r2SCAN predicts that monoclinic Li2Cu2ThSe4 (C2/m) has an E_hull of 50 meV per atom, a cohesive energy of 4.17 eV atom⁻¹, a mass per unit volume of 5.80 g/cm³ and a formation energy per atom including spin-orbit coupling of -1.167 eV atom⁻¹.

r2SCAN predicts that Ca2Au3InGe4 (P-4m2) has a Vzz at the Ca nucleus of 1.53 ×10²¹ V/m², an EFG asymmetry parameter η at the Ca site of 0.07, a Ca quadrupolar coupling constant CQ (absolute value) of 1.51 MHz, a highest ν_NQR(Ca) of 0.324 MHz, a Vzz at the In nucleus of -7.55 ×10²¹ V/m² and an EFG asymmetry parameter η at the In site of 0.00.

r2SCAN with HSE06 band edges predicts that S_{i} in tetragonal GeS2 (I-42d) (remark: further charges may be stable) has a zero-phonon line for electron capture in charge state +1 of 3.11 eV, a relaxation energy for electron capture in charge state +1 of 0.44 eV, an avg. phonon energy (e⁻ capture at q = +1) of 28 meV, a lower limit on the Huang–Rhys factor for electron capture by a center of charge +1 of 15.9, a classical barrier for nonradiative electron capture in the +1 charge state of 4.05 eV and an emission peak energy for radiative electron capture in charge state +1 of 2.67 eV.

HSE06 predicts that the (010) face of monoclinic AgCdInSe3 (Cm) (10.7 Å thick film) has a calculated energy band gap of 1.81 eV.

HSE06 gives the (F_{O} + Si_{Y}) complex in bixbyite Y2O3 (remark: shallow levels aren't counted) a highest stable charge state q_max of 3 e and a minimum stable defect charge q of -2 e.

r2SCAN with HSE06 band edges gives N_{S} in monoclinic Mg2ZnS3 (Cc) (Wyckoff position 4a at (0.38, 0.24, 0.62), chemical potentials most favourable to the defect) (remark: further charges may be stable) a formation energy (charge +3, Fermi level at VBM) of 1.88 eV, a formation energy (charge +2, Fermi level at VBM) of 2.17 eV, a formation energy (charge +1, Fermi level at VBM) of 2.49 eV, a formation energy (charge 0, Fermi level at VBM) of 2.80 eV and a formation energy (charge -1, Fermi level at VBM) of 3.85 eV.

LDA predicts that tetragonal MgZnGe2As4 (I-4) has a V/N of 23.5 A^3/atom.

r2SCAN gives tetragonal Sr2RhPt3Zn4 (P-4m2) a distance between the nearest platinum and zinc atoms of 2.52 angstrom, a distance between the nearest rhodium and zinc atoms of 2.52 angstrom and a distance between the nearest strontium and zinc atoms of 3.27 angstrom.

LDA gives orthorhombic LaCaNiCu (Amm2) (remark: doubtful) a Fermi-surface average of vF of 3.519 10⁵ m/s.

r2SCAN predicts that orthorhombic Rh2O3 (Pbcn) (absolute temperature 600 K) has a lattice thermal conductivity along the a axis within a single 100 nm grain of 11 W/m·K, a single-grain lattice thermal conductivity κl (b axis, 100 nm grain) of 13 W/m·K and a single-grain lattice thermal conductivity κl (c axis, 100 nm grain) of 14 W/m·K.

r2SCAN with HSE06 band edges gives CdTe(110) contacted by TaN (remark: this method failed a lab check: a barrier's change between two contacts on one III–V crystal; this method failed a lab check: a barrier's change between two nitrides or other such compounds on Si or Ge) an electron injection barrier of -0.54 eV and a hole injection barrier of 1.78 eV.

r2SCAN gives tetragonal Sc2MgIr4In (P4/mmm) a formation energy per atom of -0.76 eV atom⁻¹.

r2SCAN gives monoclinic Rb2PtF8 (C2/m) a mean Bader basin volume V_Bader of Rb of 26.2 Å3, a mean Bader basin volume V_Bader of Pt of 11.3 Å3 and a mean Bader basin volume V_Bader of F of 16.7 Å3.

rVV10 predicts that rhombohedral MgAcGeBr (R-3m) has a min. optical phonon freq. at Γ (imag. as negative) of 34.85 cm⁻¹.

MS1 predicts that the (110) face of tetragonal Hf2TaRu (P4/mmm) (9.1 Å thick film) has an electronic DOS in a window of about ±0.2 eV centered on the Fermi energy of 0.856 states/eV per atom.

HSE06 + SOC gives hole-type charge carriers in orthorhombic LiB13C2 (Imma) a peak relaxation-time-normalized power factor at 300 K with S at least 100 μV K⁻¹ in absolute value of 6.0 ×10¹⁰ W/(m K² s).

r2SCAN+U+rVV10 predicts that tetragonal Tl5FeBr8 (I-4) has a net spin moment of 0.00 μ_B/atom.

r2SCAN predicts that cubic BaPdZn3 (Pm-3m) has an absorptive part of the interband relative permittivity at 3 eV of 9.8 and an absorptive part of the interband relative permittivity at 5 eV of 5.1.

r2SCAN predicts that Be4Si2PN7 (C2) has a shear modulus G of 191 GPa and a Young's modulus E of 452 GPa.

r2SCAN predicts that monoclinic Ca8IrPd2 (C2/m) has a lightness in the CIE L*a*b* color space of 77, an a* (CIELAB colour) of 1, a yellowness (b*) of 7 and a C* (CIELAB color) of 7.

r2SCAN+U gives monoclinic Cs3CrO4 (C2) an effective mass of holes at an angle of 20° to [101] of 4.8 mₑ, an effective mass of holes at an angle of 14° to [10−1] of 9.2 mₑ and a hole mass along the b-axis of 9.8 mₑ.

r2SCAN gives orthorhombic YPd6Au5 (Cmmm) a partial DOS of Y 4d states at EF per eV and Y atom of 0.25, a partial DOS of Pd 4d states at EF per eV and Pd atom of 0.18 and a partial DOS of Au 5d states at EF per eV and Au atom of 0.095.

PBEsol predicts that monoclinic Y4SiSeS2 (P2/m) has a min. optical phonon freq. at Γ (imag. as negative) of 99.44 cm⁻¹, a total EPC strength λ of 0.316 and a mean free path le of conduction electrons at 300 K of 8.870 nm.

r2SCAN predicts that orthorhombic Ti2CoRuGe2 (Pmc21) has a bulk modulus B0 of 175 GPa.